Simulation summary

formula  space group  method  result
η-Mo3Co3N  -  DFT (PBEsol)  conventional cell volume (Z = 16) 1281 Å³; volume per atom 11.44 Å³
rhombohedral SbAs3  R-3m  DFT (PBE)  conventional cell volume (hexagonal axes) 609.3 Å³; number of formula units Z 6
hexagonal Ba3Hf3O6(BO3)2  P-62m  DFT (r2SCAN)  conventional cell volume (20 atoms) 285.0 Å³
MgZnSe2  R3m  DFT (PBEsol)  conventional cell volume (hexagonal axes) 290.8 Å³; number of formula units Z 3
tetragonal Li2CaBr4  I4/mmm  r2SCAN+rVV10  conventional cell volume (Z = 2) 356.6 Å³; volume per atom 25.47 Å³
tetragonal VW8  I4/mmm  DFT (r2SCAN)  conventional cell volume (Z = 2) 281.2 Å³
tetragonal Ag2Cu  P4/nmm  OFR2  conventional cell volume (Z = 2) 89.91 Å³; volume per atom 14.98 Å³
fcc Ca  -  DFT (LDA)  conventional cell volume 150.6 Å³; number of atoms in the cell 4
CaMgGa2Al  F222  PET-MAD-S 1.6 (machine-learned potential)  conventional cell volume (20 atoms) 418.5 Å³
triclinic AgRuO4  P-1  DFT (r2SCAN)  conventional cell volume 151.2 Å³; number of formula units Z 2
ZrSiO4  R-3m  LAK  conventional cell volume (hexagonal axes, Z = 3) 173.5 Å³
CsRbCu2Hf2N4  I-42m  PET-OMAD-S (machine-learned potential)  conventional cell volume 369.1 Å³; number of formula units Z 2
cubic LaPb3  Pm-3m  PET-OMAD-S (machine-learned potential)  conventional cell volume (4 atoms) 118.0 Å³
orthorhombic Na2CaTiO4  Pmn2_1  r2SCAN+U  conventional cell volume 232.6 Å³; number of formula units Z 2
PbBiTe2Br  R-3m  r2SCAN+rVV10  conventional cell volume (hexagonal axes) 1058 Å³; number of formula units Z 6; volume per atom 35.28 Å³
CaLaCu4  Imm2  DFT (r2SCAN)  conventional cell volume 229.0 Å³; number of formula units Z 2
monoclinic CrCo2Ni2  C2/m  PET-OMat-S (machine-learned potential)  conventional cell volume (Z = 2) 108.0 Å³; volume per atom 10.80 Å³
NaInSi2O6 pyroxene  -  r2SCAN+rVV10  conventional cell volume 460.4 Å³; number of atoms in the cell 40; volume per atom 11.51 Å³
AuZnH2  P4/mmm  SCAN  conventional cell volume 50.30 Å³; number of formula units Z 1
orthorhombic HfV2P  Cmcm  PET-MAD-S 1.6 (machine-learned potential)  conventional cell volume (16 atoms) 236.9 Å³
monoclinic LiNiMo2O8  C2/c  PBE+U  conventional cell volume 537.1 Å³; number of formula units Z 4
trigonal Mo2C  P-3m1  MACE-MPA-0 (machine-learned potential)  conventional cell volume 37.09 Å³; number of formula units Z 1; volume per atom 12.36 Å³
hexagonal LuHAt2  P6_3/mmc  HSE06+D3  conventional cell volume (Z = 2) 223.1 Å³; volume per atom 27.89 Å³
orthorhombic DyAuAl  Pnma  DFT (r2SCAN)  conventional cell volume 246.8 Å³; number of formula units Z 4